First-principles data

We ran DFT (r2SCAN) on orthorhombic ZrTaNb3 in Cmcm and found that its distance to the convex hull is 72 meV atom⁻¹, its energy of cohesion is 6.52 eV atom⁻¹, its D(EF) is 1.55 per eV per atom, its γ_bare is 18.30 mJ/(mol K²), its ρ_calc is 9.69 g cm⁻³ and its formation energy with SOC is 0.067 eV atom⁻¹.
When Hf2ZrMoSi2 in Fmm2 is calculated with PBEsol+DMFT, the γ is 9.498 mJ/(mol K²).
When monoclinic RbYHf2O6 in P2_1/c is calculated with first-order quasi-harmonic phonons in HSE06 (with r²SCAN's k-mesh correction), the αL (directional avg., 300 K, HSE06) is 9.6 ppm/°C, the average linear CTE (300–1000 K, HSE06) is 10.7 ppm/°C, the average Grüneisen parameter at 300 K (HSE06) is 0.96, the isochoric temperature derivative of pressure at 300 K from the HSE06 hybrid functional is 2.21 MPa/K, the specific heat at constant pressure at 300 K calculated with HSE06 is 202 J/(mol K) and the HSE06 volume at 300 K including vibrational effects is 14.51 Å^3/atom.
We ran DFT (r2SCAN) on monoclinic Co3NiB4 in Pm and found that its distance to the convex hull is 6 meV atom⁻¹, its energy of cohesion is 5.73 eV atom⁻¹, its D(EF) is 0.37 per eV per atom, its γ_bare is 6.88 mJ/(mol K²) and its ρ_calc is 7.56 g cm⁻³.
When tetragonal HfNbRh6 in P4/mmm is calculated with DFT (r2SCAN), the distance to the convex hull is 0.0 meV atom⁻¹, the energy of cohesion is 6.37 eV atom⁻¹, the D(EF) is 0.55 per eV per atom, the γ_bare is 10.48 mJ/(mol K²), the ρ_calc is 12.54 g cm⁻³ and the formation energy with SOC is -0.688 eV atom⁻¹.
We ran r²SCAN+DMFT at 600 K with a fixed double counting on Ti2VCo3H5 in P4/nmm (double counting: fixed, bands: r2scan, kelvin: 600) and found that its share of the density of states projected onto magnetic ions at the poorer gap edge in dynamical mean-field theory (0 if there is no gap or a wide band sets it) is 0.00 % and its electronic heat capacity coefficient by DMFT is 86 mJ/(mol K²).
We ran r²SCAN, harmonic, at constant volume on trigonal Ti3Ta2C4 in P-3m1 and found that its constant-volume heat capacity at 298 K (r2SCAN, harmonic approximation) is 161.1 J/(mol K).
We ran PBEsol+DMFT on the tetragonal TaCoAl2(110) surface in P4/mmm (8.0 Å thick layer) and found that its γ is 16.320 mJ/(mol K²).